First-principles data

crystal, space group, functional, density of states at the Fermi level with spin-orbit coupling [per eV per atom], SOC-corrected cohesive energy [eV atom⁻¹]
Al₂Cu₃FeHf₂, P3m1, DFT-r2SCAN, 0.43, 4.72
Ir₃Rh₃Hf₂, Pmmm, DFT-r2SCAN, 0.71, 6.69